Pb2ZrSnO6 [#8] by SevenNet-0+D3(BJ) (machine-learned potential) => cell volume (Z = 2) 288.5 Å³
trisodium orthovanadate [#121] by r2SCAN meta-GGA => cell volume 235.5 Å³, number of atoms in the cell 16
HfGeSi2O8 [Immm] by DFT-LDA => cell volume (Z = 2) 222.4 Å³
Sr5CdO6 [Pmmm] by PBE+D3 => cell volume 197.0 Å³, number of atoms in the cell 12, volume per atom 16.42 Å³
silicon(IV) selenide [#20] by TPSS => cell volume (Z = 8) 710.2 Å³, volume per atom 29.59 Å³
FeCo2Ni3 [#10] by EAM (force field) => cell volume (6 atoms) 66.42 Å³, volume per atom 11.07 Å³
MgZnO2 [#187] by PBEsol+D3 => cell volume 44.50 Å³, number of atoms in the cell 4
Ti4ON [#109] by r2SCAN meta-GGA => cell volume (24 atoms) 293.5 Å³, volume per atom 12.23 Å³
HfTi2C2 [#166] by DFT (PBEsol) => cell volume (hexagonal axes) 192.5 Å³, number of formula units Z 3
Al4C2SSe [I-4] by DFT (PBEsol) => cell volume (16 atoms) 253.7 Å³
TiNb5GeSb [Pmm2] by r2SCAN meta-GGA => cell volume 140.8 Å³, number of formula units Z 1
TaNbV3 [#8] by r2SCAN meta-GGA => cell volume 152.6 Å³, number of atoms in the cell 10
Sr2Sb3AsP2 [#1] by r2SCAN meta-GGA => cell volume 231.5 Å³, number of atoms in the cell 8
GaAl2N3 [#36] by DFT (PBEsol) => cell volume 258.3 Å³, number of atoms in the cell 24, volume per atom 10.76 Å³
CsKSnBi [#57] by r2SCAN+rVV10 => cell volume (Z = 4) 651.0 Å³
Na2InGaSe4 [#82] by DFT (PBEsol) => cell volume 447.6 Å³, number of atoms in the cell 16
antiperovskite Cu3AgN by DFT (PBEsol) => cell volume 58.72 Å³, number of formula units Z 1, volume per atom 11.74 Å³
IrSiS [#14] by HSE06 hybrid DFT => cell volume 187.9 Å³, number of formula units Z 4
HfMoCo2Si4 [#47] by HSE06 hybrid DFT => cell volume (8 atoms) 104.8 Å³
MoNbCu3Al3 [#99] by DFT (PBEsol) => cell volume (Z = 1) 112.7 Å³, volume per atom 14.08 Å³
Cs3KP2O6F2 [#31] by DFT (PBEsol) => cell volume 539.7 Å³, number of formula units Z 2, volume per atom 19.27 Å³
BaEr2PtO5 [#62] by r2SCAN meta-GGA => cell volume (Z = 4) 511.9 Å³
rock-salt RbBr [Fm-3m] by DFT-LDA => cell volume (Z = 4) 295.9 Å³, volume per atom 36.98 Å³
Na2SnSb2 [#122] by r2SCAN+rVV10 => cell volume (Z = 4) 640.6 Å³, volume per atom 32.03 Å³
Sc4AsSe3 [#194] by r2SCAN meta-GGA => cell volume (Z = 2) 331.0 Å³
GaAlP2 [#156] by PET-MAD-S 1.6+D3(BJ) (machine-learned potential) => cell volume 80.57 Å³, number of formula units Z 1, volume per atom 20.14 Å³
Co2NiSi6 [I4/mmm] by DFT (PBE) => cell volume 232.6 Å³, number of formula units Z 2, volume per atom 12.92 Å³
InBi [P42/mnm] by r2SCAN+rVV10 => cell volume 320.4 Å³, number of formula units Z 4
MnF4 [Pna21] by r2SCAN+U => cell volume (80 atoms) 1654 Å³, volume per atom 20.68 Å³
Cs2Zn13Al2 [#150] by r2SCAN+rVV10 => cell volume 375.9 Å³, number of formula units Z 1
KLi2As [#59] by PET-OMAD-S+D3(BJ) (machine-learned potential) => cell volume (Z = 2) 167.6 Å³
MgPdCu [I4/mmm] by r2SCAN meta-GGA => cell volume 184.3 Å³, number of atoms in the cell 12